Calculated properties

DFT-PBE gives trigonal Ti3HC2O2 in P-3m1 a unit cell volume (Z = 1) of 76.80 Å³ and a volume per atom of 9.600 Å³. PBE+U gives trigonal Fe2Cu6MnF18 in P321 a cell volume of 343.2 Å³ and a number of formula units Z of 1. r2SCAN+U+rVV10 gives orthorhombic Ti2BiO5 in Pbam a volume of the conventional unit cell of 397.4 Å³ and a number of atoms in the cell of 32. DFT-HSE06 gives orthorhombic ordered YNi2SiAs0.5P0.5 in Amm2 a volume of the unit cell of 293.8 Å³ and a number of atoms in the cell of 20. DFT-PBEsol predicts that monoclinic Hf3C2O in C2/m has a volume of the unit cell (24 atoms) of 288.2 Å³. r2SCAN+rVV10 predicts that monoclinic C12H20O5 in C2 has a cell volume V of 1178 Å³ and a number of formula units Z of 4. PET-OMat-S (machine-learned potential) gives SrCuPtGa2 in I-4m2 a volume of the unit cell of 201.7 Å³ and a number of atoms in the cell of 10. vdW-DF2 gives tetragonal ordered Pt4CoZn0.5Hg0.5 in I4/mmm a volume of the conventional unit cell of 402.9 Å³ and a number of atoms in the cell of 24. SevenNet-l3i5 (machine-learned potential) predicts that rhombohedral Pb3MgS2Se2 in R-3m has a unit-cell volume (hexagonal axes) of 626.8 Å³, a number of formula units Z of 3 and a volume per atom of 26.12 Å³. r2SCAN+U gives monoclinic TiCrPt2O6 in Pm a volume of the unit cell of 216.4 Å³ and a number of formula units Z of 2. r2SCAN0 predicts that SrB2O4 in Pccn has a conventional cell volume of 630.6 Å³ and a number of atoms in the cell of 56. DFT-r2SCAN predicts that tetragonal RhMo in P4/mmm has a unit cell volume (2 atoms) of 28.97 Å³.